Ni3As (I-4) by DFT-r2SCAN => unit-cell volume (Z = 8) 374.4 Å³